DFT results

formula	symmetry	functional	remark	result
Sc6Ru2Ga	Immm	r²SCAN	-	volume per atom 20.4 Å3/atom
HfNbN2	P-6m2	GGA-PBEsol	without LO-TO splitting	highest phonon wavenumber at q = 0 (without LO–TO splitting) 606 cm⁻¹